Calculated properties

PET-OMat-S (machine-learned potential) predicts that Ti4Ag3 (I4/mmm) has a unit-cell volume of 243.8 Å³ and a number of formula units Z of 2.
r2SCANh gives rhombohedral perovskite potassium niobate a unit-cell volume (hexagonal axes) of 193.5 Å³ and a number of atoms in the cell of 15.
r²SCAN gives HfZnGa (P63/mmc) a unit cell volume of 99.46 Å³ and a number of atoms in the cell of 6.
r²SCAN predicts that Ta3MnFe8 (R3m) has a conventional cell volume (hexagonal axes) of 475.6 Å³ and a number of atoms in the cell of 36.
MACE-MPA-0 (machine-learned potential) predicts that iron disilicide (FeSi2) (P4/mmm) has a conventional cell volume (3 atoms) of 37.94 Å³ and a volume per atom of 12.65 Å³.
BLYP gives orthorhombic BaZn2As2 a conventional cell volume (Z = 4) of 511.2 Å³.
PW91 gives C54 titanium disilicide (Fddd) a volume of the unit cell of 342.4 Å³ and a number of atoms in the cell of 24.
r2SCAN+D3(BJ) gives TaWS2Te2 (Cm) a unit cell volume (12 atoms) of 264.0 Å³ and a volume per atom of 22.00 Å³.
r²SCAN predicts that ReTc2Se4 (P1) has a volume of the unit cell (14 atoms) of 297.5 Å³.
GGA-PBEsol predicts that Sc2CuSi2 (P4/mbm) has a cell volume V of 161.4 Å³ and a number of atoms in the cell of 10.
SevenNet-0 (machine-learned potential) predicts that RbBeF3 (P212121) has a unit cell volume of 346.5 Å³ and a number of atoms in the cell of 20.
PBE0 predicts that Mg2Zr3O8 (C2/m) has a cell volume of 335.6 Å³, a number of formula units Z of 2 and a volume per atom of 12.91 Å³.
GGA-PBEsol predicts that Ba3Mg2Cu2Bi4 (P-3m1) has a unit cell volume (Z = 1) of 342.8 Å³.
GGA-PBEsol predicts that Hf6CN3 (Pm) has a cell volume V of 137.6 Å³, a number of formula units Z of 1 and a volume per atom of 13.76 Å³.
SevenNet-l3i5 (machine-learned potential) gives CaAl2SiO6 (Cc) a conventional cell volume of 435.0 Å³ and a number of formula units Z of 4.
HSE predicts that SnBi2ZrO6 (R3) has a unit-cell volume (hexagonal axes, 30 atoms) of 460.8 Å³.
HSE gives Ti2Ta3VC4 (C2) a unit-cell volume of 243.9 Å³ and a number of atoms in the cell of 20.
r²SCAN gives Al4B3P7 (Imm2) a cell volume V of 458.5 Å³ and a number of atoms in the cell of 28.
PET-OMat-S (machine-learned potential) gives Nb2WTiC4 (P3m1) a volume of the unit cell (8 atoms) of 89.40 Å³ and a volume per atom of 11.18 Å³.
r²SCAN predicts that CaHf3B8 (P6/mmm) has a unit cell volume of 124.0 Å³, a number of atoms in the cell of 12 and a volume per atom of 10.33 Å³.
GGA-PBEsol predicts that WAlO4 (Cmmm) has a unit cell volume (Z = 2) of 118.9 Å³.
r²SCAN gives KCl2 (C2/m) a conventional cell volume of 384.0 Å³, a number of formula units Z of 4 and a volume per atom of 32.00 Å³.
PET-MAD-S 1.6 (machine-learned potential) gives CsTaSBr4 (C2) a volume of the conventional unit cell of 461.1 Å³ and a number of formula units Z of 2.
r²SCAN gives Al10Si21As9 (P-4m2) a unit cell volume of 859.6 Å³ and a number of formula units Z of 1.
r²SCAN predicts that NbW (R-3m) has a unit cell volume (hexagonal axes, Z = 3) of 104.1 Å³ and a volume per atom of 17.35 Å³.
GGA-PBEsol gives NiWO4 (P2/c) (remark: not the ground state) a conventional cell volume (12 atoms) of 124.7 Å³ and a volume per atom of 10.39 Å³.
r2SCAN+rVV10 predicts that Rb5UTe5 (C2/m) has a volume of the conventional unit cell (Z = 2) of 1013 Å³.
r2SCAN+rVV10 gives La10Te9 (P4/m) a cell volume V of 662.7 Å³, a number of atoms in the cell of 19 and a volume per atom of 34.88 Å³.
GGA-PBEsol predicts that MgCdZn2O4 (Pm) has a cell volume V (8 atoms) of 103.0 Å³ and a volume per atom of 12.87 Å³.
GGA-PBEsol gives MoNbN (P3m1) a conventional cell volume (3 atoms) of 38.16 Å³ and a volume per atom of 12.72 Å³.
PET-OMAD-S (machine-learned potential) predicts that SrNiF6 (R-3m) has a unit cell volume (hexagonal axes) of 289.6 Å³, a number of formula units Z of 3 and a volume per atom of 12.07 Å³.
PET-OMAD-S (machine-learned potential) gives Sc4AgIn2Ga (R-3m) a unit cell volume (hexagonal axes) of 485.7 Å³ and a number of atoms in the cell of 24.